Computed values

When Ag₂IF·H₂O [P2₁] is calculated with r2SCAN+rVV10 and r2SCAN, the C46 is -2.2 GPa.

When CdAuSr [Pnma] is calculated with DFT-r2SCAN, the ΔEf is -0.65 eV atom⁻¹.